{"formula": "Mg6La4CuAg", "sg": "No. 42", "xc": "DFT-PBEsol", "lowest optical phonon at the zone centre (negative if imaginary) [cm⁻¹]": 11.94}
{"formula": "cubic Pt(111) on rhombohedral NiTiO3(0001)", "xc": "r2SCAN+rVV10", "remark": "this method failed a lab check: work of separation", "work of separation [J/m²]": 1.59}
{"formula": "Y6Pd2Ga", "sg": "No. 71", "xc": "DFT-r2SCAN", "reflectance (450 nm) [%]": 51, "reflectance (550 nm) [%]": 54, "reflectance (633 nm) [%]": 54, "reflectance (650 nm) [%]": 56}
{"formula": "La2IrAg", "sg": "No. 11", "xc": "DFT-r2SCAN", "formation energy [eV/atom]": -0.61}
{"formula": "NaBiHf2O6", "sg": "R3", "xc": "DFT-HSE06", "theoretical band gap [eV]": 4.46}
{"formula": "ScRu2Ga", "sg": "Fm-3m", "xc": "DFT-r2SCAN", "volume [Å³/atom]": 14.8}
{"formula": "Ca2ZnBiAs", "sg": "P21/m", "xc": "r2SCAN+rVV10", "elastic constant (C44) [GPa]": 24.2, "elastic constant (C55) [GPa]": 9.5, "elastic constant (C66) [GPa]": 26.6, "elastic constant (C15) [GPa]": 9.2, "elastic constant (C25) [GPa]": 0.6, "elastic constant (C35) [GPa]": -1.1}
{"formula": "Ga2SnBr6", "sg": "R3", "xc": "r2SCAN+rVV10", "electron density of states mass [m_e]": 0.85, "effective density of conduction states at 300 K [per cm³]": 2e+19, "distance to the next conduction band [eV]": 0.32, "hole mass [m_e]": 1.1, "hole density of states mass [m_e]": 1.4, "effective density of valence states at 300 K [per cm³]": 4.3e+19}
{"formula": "Ca2Au7Al12", "sg": "No. 147", "xc": "DFT-r2SCAN", "states at the Fermi level per eV per atom of its element (Ca 3d)": 0.30, "states at the Fermi level per eV per atom of its element (Au 5d)": 0.072, "states at the Fermi level per eV per atom of its element (Al 3p)": 0.34}
{"formula": "TeSe", "sg": "No. 1", "case": "v_Te, on the 1a site, fractional coordinates 0, 0, 0", "xc": "r2SCAN+rVV10 with HSE06 band edges", "remark": "further charges may be stable", "zero phonon line (electron capture at charge 0) [eV]": 0.69, "relaxation energy (electron capture at charge 0) [eV]": 0.64, "mean phonon energy (electron capture at charge 0) [meV]": 13, "lower bound on the Huang Rhys factor (electron capture at charge 0)": 48.1, "classical barrier to nonradiative capture (electron capture at charge 0) [eV]": 0.00}
{"formula": "MgCu2SiSe4", "sg": "No. 121", "xc": "BEEF-vdW", "hole mass (harmonic mean over directions) [m_e]": 0.354}
{"formula": "CuAlGeS4", "sg": "No. 82", "case": "Ge_Al", "xc": "r2SCAN with HSE06 band edges", "zero phonon line (hole capture at charge 0) [eV]": 1.99, "relaxation energy (hole capture at charge 0) [eV]": 0.54, "mean phonon energy (hole capture at charge 0) [meV]": 32, "lower bound on the Huang Rhys factor (hole capture at charge 0)": 17.0, "classical barrier to nonradiative capture (hole capture at charge 0) [eV]": 0.96, "emission peak if radiative (hole capture at charge 0) [eV]": 1.45}
{"formula": "PNF2", "sg": "No. 36", "case": "v_F", "xc": "r2SCAN+rVV10 with HSE06 band edges", "remark": "further charges may be stable", "transition level above valence band (+1/0) [eV]": 2.03, "transition level below conduction band (+1/0) [eV]": 5.63, "transition level above valence band (0/-1) [eV]": 4.03, "transition level below conduction band (0/-1) [eV]": 3.63}
{"formula": "K2MnCl5", "sg": "No. 107", "xc": "r2SCAN+U+rVV10", "formation energy [eV/atom]": -1.75}
{"formula": "zinc-blende boron phosphide", "case": "v_B", "xc": "r2SCAN with HSE06 band edges", "remark": "further charges may be stable", "transition level above valence band (+1/0) [eV]": 0.44, "transition level below conduction band (+1/0) [eV]": 1.52, "transition level above valence band (0/-1) [eV]": 1.03, "transition level below conduction band (0/-1) [eV]": 0.94, "transition level above valence band (-1/-2) [eV]": 1.81, "transition level below conduction band (-1/-2) [eV]": 0.15}
{"formula": "CsTmCdTe3", "sg": "No. 63", "xc": "r2SCAN+rVV10 shifted to the HSE06 gap", "refractive index at 589 nm (along a)": 2.86, "refractive index at 589 nm (along b)": 2.62, "refractive index at 589 nm (along c)": 2.87}